PET-OMat-S (machine-learned potential) gives B1-molybdenum mononitride a cell volume V of 81.74 Å³ and a number of formula units Z of 4.
r2SCAN+rVV10 gives rhombohedral caesium hexafluoroantimonate (No. 148) a unit cell volume (hexagonal axes, 24 atoms) of 410.9 Å³.